First-principles data

Fe3Rh4Ge (P4/mmm, #123) was studied in r2SCAN meta-GGA, where its conventional cell volume (Z = 1) equals 106.6 Å³ and its volume per atom equals 13.33 Å³.
(CH7N4)(N2SO2F5) (P-1, #2) was studied in r2SCAN+rVV10, where its cell volume V (Z = 2) equals 407.4 Å³.